DFT results

We ran DFT (r2SCAN) on Co4MnGe6 in No. 121 and found that its electric field gradient (EFG) Vzz at manganese nuclei is 5.05 ×10²¹ V/m², its electric field gradient asymmetry η at the manganese nucleus is 0.00, its magnitude of the Mn quadrupole coupling constant is 40.3 MHz, its highest nuclear quadrupole resonance frequency of manganese is 12.1 MHz, its electric field gradient (EFG) Vzz at cobalt nuclei is -2.69 ×10²¹ V/m² and its electric field gradient asymmetry η at the cobalt nucleus is 0.26.

We ran DFT (r2SCAN) on Ru2ScY2 in No. 71 and found that its electric field gradient (EFG) Vzz at ruthenium nuclei is -7.56 ×10²¹ V/m², its electric field gradient asymmetry η at the ruthenium nucleus is 0.64, its magnitude of the Ru quadrupole coupling constant is 84.1 MHz and its highest nuclear quadrupole resonance frequency of ruthenium is 23.6 MHz.

When ZnSc2 in No. 63 is calculated with DFT (r2SCAN), the electric field gradient (EFG) Vzz at zinc nuclei is -1.17 ×10²¹ V/m², the electric field gradient asymmetry η at the zinc nucleus is 0.17, the magnitude of the Zn quadrupole coupling constant is 3.45 MHz and the highest nuclear quadrupole resonance frequency of zinc is 1.03 MHz.

We ran DFT (r2SCAN) on La2Ni2Ga in Immm and found that its electric field gradient (EFG) Vzz at lanthanum nuclei is 8.67 ×10²¹ V/m², its electric field gradient asymmetry η at the lanthanum nucleus is 0.34, its magnitude of the La quadrupole coupling constant is 43.2 MHz, its highest nuclear quadrupole resonance frequency of lanthanum is 9.14 MHz, its electric field gradient (EFG) Vzz at nickel nuclei is 6.46 ×10²¹ V/m² and its electric field gradient asymmetry η at the nickel nucleus is 0.05.

When Pd4Zr2HfSb4 in No. 6 is calculated with DFT (r2SCAN), the electric field gradient (EFG) Vzz at hafnium nuclei is 11.7 ×10²¹ V/m², the electric field gradient asymmetry η at the hafnium nucleus is 1, the magnitude of the Hf quadrupole coupling constant is 951 MHz and the highest nuclear quadrupole resonance frequency of hafnium is 182 MHz.

When Hf2TaIn in P4/mmm is calculated with DFT (r2SCAN), the electric field gradient (EFG) Vzz at hafnium nuclei is 2.42 ×10²¹ V/m², the electric field gradient asymmetry η at the hafnium nucleus is 0.00, the magnitude of the Hf quadrupole coupling constant is 197 MHz, the highest nuclear quadrupole resonance frequency of hafnium is 42.3 MHz, the electric field gradient (EFG) Vzz at tantalum nuclei is 30.7 ×10²¹ V/m² and the electric field gradient asymmetry η at the tantalum nucleus is 0.00.

We ran DFT (r2SCAN) on Cs2Ru2OF10 in P2/c and found that its electric field gradient (EFG) Vzz at cesium nuclei is -4.23 ×10²¹ V/m², its electric field gradient asymmetry η at the cesium nucleus is 0.85, its magnitude of the Cs quadrupole coupling constant is 0.351 MHz, its highest nuclear quadrupole resonance frequency of cesium is 0.069 MHz, its electric field gradient (EFG) Vzz at ruthenium nuclei is -5.24 ×10²¹ V/m² and its electric field gradient asymmetry η at the ruthenium nucleus is 0.33.

We ran DFT (r2SCAN) on CuIrNi4 in No. 12 and found that its electric field gradient (EFG) Vzz at copper nuclei is -0.95 ×10²¹ V/m², its magnitude of the Cu quadrupole coupling constant is 5.07 MHz and its highest nuclear quadrupole resonance frequency of copper is 2.54 MHz.